Simulation summary

formula & symmetry & case & theory & remark & result \\
\hline
AuLa$_2$P$_2$O & C2/m & hole carriers & r2SCAN + spin-orbit coupling & The undoped crystal's own electrons and holes change the coefficient by 10 μV/K or more up to 10¹⁹ per cm³ at 300 K, up to 10²⁰ at 600 K and up to 10²⁰ at 900 K, and the second set's often at heavier doping and lower temperature too. Those values, of which some even have their sign reversed, hang on the gap, and on giving electrons and holes the same relaxation time. r2SCAN usually makes a gap too narrow. HSE06 gives these bands a gap of 0.18 eV & largest ratio of power factor to scattering time at 300 K with a thermopower of at least 100 μV/K in magnitude 5.8 ×10¹⁰ W/(m K² s) \\
As$_2$Te$_2$Se & R-3m & n-type conduction & r2SCAN + spin-orbit coupling & The undoped crystal's own electrons and holes change the coefficient by 10 μV/K or more up to 10¹⁸ per cm³ at 600 K and up to 10¹⁹ at 900 K, and the second set's often at heavier doping and lower temperature too. Those values hang on the gap, and on giving electrons and holes the same relaxation time. r2SCAN usually makes a gap too narrow. HSE06 gives these bands a gap of 0.61 eV & largest ratio of power factor to scattering time at 300 K with a thermopower of at least 100 μV/K in magnitude 7.6 ×10¹⁰ W/(m K² s) \\
SnSrSeS & Pmm2 & hole carriers & r2SCAN + spin-orbit coupling & The undoped crystal's own electrons and holes change the coefficient by 10 μV/K or more up to 10¹⁸ per cm³ at 600 K and up to 10¹⁹ at 900 K, and the second set's often at heavier doping and lower temperature too. Those values hang on the gap, and on giving electrons and holes the same relaxation time. r2SCAN usually makes a gap too narrow. HSE06 gives these bands a gap of 0.47 eV & largest ratio of power factor to scattering time at 300 K with a thermopower of at least 100 μV/K in magnitude 4.1 ×10¹⁰ W/(m K² s); largest ratio of power factor to scattering time at 600 K with a thermopower of at least 100 μV/K in magnitude 20 ×10¹⁰ W/(m K² s); largest ratio of power factor to scattering time at 900 K with a thermopower of at least 100 μV/K in magnitude 57 ×10¹⁰ W/(m K² s) \\
Ba2Ti6O11N2 & Cm & electrons & HSE06 + spin-orbit coupling & - & maximum S²σ/τ at 300 K 5.9 ×10¹⁰ W/(m K² s); maximum S²σ/τ at 600 K 12 ×10¹⁰ W/(m K² s); maximum S²σ/τ at 900 K 19 ×10¹⁰ W/(m K² s) \\
Cr$_2$ThB$_6$ & Immm & hole carriers & r2SCAN + spin-orbit coupling & The undoped crystal's own electrons and holes change the coefficient by 10 μV/K or more up to 10²¹ per cm³ at 300 K, up to 10²¹ at 600 K and up to 10²¹ at 900 K, and the second set's often at heavier doping and lower temperature too. Those values hang on the overlap, and on giving electrons and holes the same relaxation time. r2SCAN can close a real gap & maximum S²σ/τ at 300 K 4.0 ×10¹⁰ W/(m K² s); maximum S²σ/τ at 600 K 6.7 ×10¹⁰ W/(m K² s); maximum S²σ/τ at 900 K 7.0 ×10¹⁰ W/(m K² s) \\
NaCl·2H2O & P21/c & holes & HSE06 + spin-orbit coupling & The holes are so heavy that they may hop rather than move in bands, which the calculation assumes & maximum S²σ/τ at 300 K 3.9 ×10¹⁰ W/(m K² s); maximum S²σ/τ at 600 K 4.0 ×10¹⁰ W/(m K² s); maximum S²σ/τ at 900 K 4.2 ×10¹⁰ W/(m K² s) \\
Ga2SnTe & I-42d & holes & r2SCAN + spin-orbit coupling & The undoped crystal's own electrons and holes change the coefficient by 10 μV/K or more up to 10¹⁹ per cm³ at 600 K and up to 10¹⁹ at 900 K, and the second set's often at heavier doping and lower temperature too. Those values, of which some even have their sign reversed, hang on the gap, and on giving electrons and holes the same relaxation time. r2SCAN usually makes a gap too narrow. HSE06 gives these bands a gap of 0.56 eV & maximum S²σ/τ at 300 K 6.2 ×10¹⁰ W/(m K² s); maximum S²σ/τ at 600 K 22 ×10¹⁰ W/(m K² s); maximum S²σ/τ at 900 K 42 ×10¹⁰ W/(m K² s) \\
Ga$_2$Rh$_2$Sr & Fddd & n-type conduction & r2SCAN + spin-orbit coupling & The undoped crystal's own electrons and holes change the coefficient by 10 μV/K or more up to 10¹⁹ per cm³ at 300 K, up to 10²⁰ at 600 K and up to 10²¹ at 900 K, and the second set's often at heavier doping and lower temperature too. Those values hang on the gap, and on giving electrons and holes the same relaxation time. HSE06 gives these bands a gap of 0.05 eV & maximum S²σ/τ at 300 K 77 ×10¹⁰ W/(m K² s); maximum S²σ/τ at 600 K 140 ×10¹⁰ W/(m K² s); maximum S²σ/τ at 900 K 140 ×10¹⁰ W/(m K² s) \\
MgCd2ZnTe4 & I-4 & electrons & HSE06 + spin-orbit coupling & - & largest ratio of power factor to scattering time at 900 K with a thermopower of at least 100 μV/K in magnitude 7.5 ×10¹⁰ W/(m K² s) \\
BiSrF$_7$ & P2$_1$/m & n-type conduction & r2SCAN + spin-orbit coupling & - & maximum S²σ/τ at 300 K 3.7 ×10¹⁰ W/(m K² s); maximum S²σ/τ at 600 K 9.2 ×10¹⁰ W/(m K² s); maximum S²σ/τ at 900 K 13 ×10¹⁰ W/(m K² s) \\
HfCu$_2$Ba$_2$Se$_5$ & C2/m & n-type conduction & r2SCAN + spin-orbit coupling & The undoped crystal's own electrons and holes change the coefficient by 10 μV/K or more up to 10¹⁸ per cm³ at 300 K, up to 10¹⁹ at 600 K and up to 10²⁰ at 900 K, and the second set's often at heavier doping and lower temperature too. Those values hang on the gap, and on giving electrons and holes the same relaxation time. r2SCAN usually makes a gap too narrow. HSE06 gives these bands a gap of 0.67 eV & largest ratio of power factor to scattering time at 300 K with a thermopower of at least 100 μV/K in magnitude 5.1 ×10¹⁰ W/(m K² s) \\
stannite-type SnZnCu$_2$S$_4$ & - & n-type conduction & r2SCAN + spin-orbit coupling & The undoped crystal's own electrons and holes change the coefficient by 10 μV/K or more up to 10¹⁸ per cm³ at 600 K and up to 10¹⁹ at 900 K, and the second set's often at heavier doping and lower temperature too. Those values hang on the gap, and on giving electrons and holes the same relaxation time. r2SCAN usually makes a gap too narrow. HSE06 gives these bands a gap of 1.16 eV & largest ratio of power factor to scattering time at 300 K with a thermopower of at least 100 μV/K in magnitude 1.2 ×10¹⁰ W/(m K² s); largest ratio of power factor to scattering time at 600 K with a thermopower of at least 100 μV/K in magnitude 4.4 ×10¹⁰ W/(m K² s); largest ratio of power factor to scattering time at 900 K with a thermopower of at least 100 μV/K in magnitude 23 ×10¹⁰ W/(m K² s) \\
ZrPbS$_3$ & Pnma & hole carriers & HSE06 + spin-orbit coupling & - & maximum S²σ/τ at 300 K 6.3 ×10¹⁰ W/(m K² s); maximum S²σ/τ at 600 K 14 ×10¹⁰ W/(m K² s); maximum S²σ/τ at 900 K 22 ×10¹⁰ W/(m K² s) \\
Ba2SiS4 & Pnma & electrons & HSE06 + spin-orbit coupling & - & maximum S²σ/τ at 300 K 10 ×10¹⁰ W/(m K² s); maximum S²σ/τ at 600 K 19 ×10¹⁰ W/(m K² s) \\
In$_2$HgS$_4$ & Fd-3m & hole carriers & r2SCAN + spin-orbit coupling & The undoped crystal's own electrons and holes change the coefficient by 10 μV/K or more up to 10¹⁹ per cm³ at 900 K, and the second set's often at heavier doping and lower temperature too. Those values hang on the gap, and on giving electrons and holes the same relaxation time. r2SCAN usually makes a gap too narrow. HSE06 gives these bands a gap of 1.42 eV & maximum S²σ/τ at 300 K 36 ×10¹⁰ W/(m K² s); maximum S²σ/τ at 600 K 47 ×10¹⁰ W/(m K² s); maximum S²σ/τ at 900 K 57 ×10¹⁰ W/(m K² s) \\
SnTi$_3$O$_8$ & P2 & n-type conduction & HSE06 + spin-orbit coupling & - & maximum S²σ/τ at 300 K 5.7 ×10¹⁰ W/(m K² s); maximum S²σ/τ at 600 K 15 ×10¹⁰ W/(m K² s); maximum S²σ/τ at 900 K 25 ×10¹⁰ W/(m K² s) \\
Li14P2O3N6 & P-3 & holes & r2SCAN + spin-orbit coupling & - & maximum S²σ/τ at 300 K 34 ×10¹⁰ W/(m K² s); maximum S²σ/τ at 600 K 44 ×10¹⁰ W/(m K² s); maximum S²σ/τ at 900 K 45 ×10¹⁰ W/(m K² s) \\
B$_2$S$_2$O$_9$ & C2 & hole carriers & HSE06 + spin-orbit coupling & - & maximum S²σ/τ at 300 K 12 ×10¹⁰ W/(m K² s); maximum S²σ/τ at 600 K 19 ×10¹⁰ W/(m K² s); maximum S²σ/τ at 900 K 18 ×10¹⁰ W/(m K² s) \\
CdCu$_2$GeTe$_2$Se$_2$ & C2 & n-type conduction & r2SCAN + spin-orbit coupling & The undoped crystal's own electrons and holes change the coefficient by 10 μV/K or more up to 10¹⁹ per cm³ at 600 K and up to 10¹⁹ at 900 K, and the second set's often at heavier doping and lower temperature too. Those values hang on the gap, and on giving electrons and holes the same relaxation time. r2SCAN usually makes a gap too narrow. HSE06 gives these bands a gap of 0.69 eV & largest ratio of power factor to scattering time at 300 K with a thermopower of at least 100 μV/K in magnitude 3.7 ×10¹⁰ W/(m K² s) \\
Ga$_5$As$_3$S$_3$ & Pmm2 & n-type conduction & HSE06 + spin-orbit coupling & - & largest ratio of power factor to scattering time at 300 K with a thermopower of at least 100 μV/K in magnitude 2.1 ×10¹⁰ W/(m K² s); largest ratio of power factor to scattering time at 600 K with a thermopower of at least 100 μV/K in magnitude 10 ×10¹⁰ W/(m K² s); largest ratio of power factor to scattering time at 900 K with a thermopower of at least 100 μV/K in magnitude 24 ×10¹⁰ W/(m K² s) \\
BiYCa$_2$O$_6$ & R3 & n-type conduction & HSE06 + spin-orbit coupling & - & largest ratio of power factor to scattering time at 300 K with a thermopower of at least 100 μV/K in magnitude 4.1 ×10¹⁰ W/(m K² s) \\
PbRb$_2$O$_3$ & Cmc2$_1$ & n-type conduction & HSE06 + spin-orbit coupling & - & maximum S²σ/τ at 300 K 2.9 ×10¹⁰ W/(m K² s); maximum S²σ/τ at 600 K 7.8 ×10¹⁰ W/(m K² s); maximum S²σ/τ at 900 K 14 ×10¹⁰ W/(m K² s) \\
Pt$_2$GeO$_6$ & C2/m & hole carriers & HSE06 + spin-orbit coupling & - & maximum S²σ/τ at 300 K 16 ×10¹⁰ W/(m K² s); maximum S²σ/τ at 600 K 28 ×10¹⁰ W/(m K² s); maximum S²σ/τ at 900 K 32 ×10¹⁰ W/(m K² s) \\
KNO$_2$ & Cm & hole carriers & HSE06 + spin-orbit coupling & - & maximum S²σ/τ at 300 K 14 ×10¹⁰ W/(m K² s); maximum S²σ/τ at 600 K 23 ×10¹⁰ W/(m K² s); maximum S²σ/τ at 900 K 23 ×10¹⁰ W/(m K² s) \\
L12 LuAl3 & Pm-3m & holes & HSE06 + spin-orbit coupling & - & maximum S²σ/τ at 300 K 0.12 ×10¹⁰ W/(m K² s); maximum S²σ/τ at 600 K 0.12 ×10¹⁰ W/(m K² s); maximum S²σ/τ at 900 K 0.087 ×10¹⁰ W/(m K² s) \\
ordered In$_{0.125}$Ga$_{0.875}$As & F-43m & hole carriers & HSE06 + spin-orbit coupling & - & maximum S²σ/τ at 300 K 7.9 ×10¹⁰ W/(m K² s); maximum S²σ/τ at 600 K 28 ×10¹⁰ W/(m K² s); maximum S²σ/τ at 900 K 52 ×10¹⁰ W/(m K² s) \\
InScS$_3$ & Cmc2$_1$ & hole carriers & r2SCAN + spin-orbit coupling & - & maximum S²σ/τ at 300 K 4.6 ×10¹⁰ W/(m K² s); maximum S²σ/τ at 600 K 12 ×10¹⁰ W/(m K² s); maximum S²σ/τ at 900 K 21 ×10¹⁰ W/(m K² s) \\
α-Ta$_2$SrO$_6$ & - & n-type conduction & HSE06 + spin-orbit coupling & - & maximum S²σ/τ at 300 K 6.9 ×10¹⁰ W/(m K² s); maximum S²σ/τ at 600 K 21 ×10¹⁰ W/(m K² s); maximum S²σ/τ at 900 K 38 ×10¹⁰ W/(m K² s) \\
C$_8$H$_5$N$_4$NaO$_4$ & P-1 & hole carriers & HSE06 + spin-orbit coupling & The holes are so heavy that they may hop rather than move in bands, which the calculation assumes & maximum S²σ/τ at 600 K 4.5 ×10¹⁰ W/(m K² s); maximum S²σ/τ at 900 K 3.9 ×10¹⁰ W/(m K² s) \\
CuSrAs & P6$_3$/mmc & n-type conduction & r2SCAN + spin-orbit coupling & The undoped crystal's own electrons and holes change the coefficient by 10 μV/K or more up to 10¹⁹ per cm³ at 300 K, up to 10²⁰ at 600 K and up to 10²⁰ at 900 K, and the second set's often at heavier doping and lower temperature too. Those values, of which some even have their sign reversed, hang on the gap, and on giving electrons and holes the same relaxation time. r2SCAN usually makes a gap too narrow. HSE06 gives these bands a gap of 0.49 eV & maximum S²σ/τ at 300 K 16 ×10¹⁰ W/(m K² s); maximum S²σ/τ at 600 K 39 ×10¹⁰ W/(m K² s); maximum S²σ/τ at 900 K 68 ×10¹⁰ W/(m K² s) \\
MgCu$_2$GeSe$_4$ & I-42m & n-type conduction & HSE06 + spin-orbit coupling & - & maximum S²σ/τ at 300 K 3.7 ×10¹⁰ W/(m K² s); maximum S²σ/τ at 600 K 12 ×10¹⁰ W/(m K² s); maximum S²σ/τ at 900 K 22 ×10¹⁰ W/(m K² s) \\
WOCl$_4$ & I4 & hole carriers & HSE06 + spin-orbit coupling & The holes are so heavy that they may hop rather than move in bands, which the calculation assumes & maximum S²σ/τ at 300 K 11 ×10¹⁰ W/(m K² s); maximum S²σ/τ at 600 K 10 ×10¹⁰ W/(m K² s); maximum S²σ/τ at 900 K 13 ×10¹⁰ W/(m K² s) \\